Computed values

r²SCAN+U run on In2AlVO6 (R3) finished: vibrational entropy (50 K) = 8 J/(mol K), vibrational entropy (100 K) = 35 J/(mol K), vibrational entropy (200 K) = 106 J/(mol K), vibrational entropy (298 K) = 173 J/(mol K), vibrational entropy (600 K) = 321 J/(mol K), vibrational entropy (1000 K) = 443 J/(mol K)
r²SCAN+U run on NiMoF6 (R-3) finished: vibrational entropy (50 K) = 12.8 J/(mol K), vibrational entropy (100 K) = 49.6 J/(mol K), vibrational entropy (200 K) = 126.4 J/(mol K), vibrational entropy (298 K) = 188.0 J/(mol K), vibrational entropy (600 K) = 314.4 J/(mol K), vibrational entropy (1000 K) = 412.8 J/(mol K)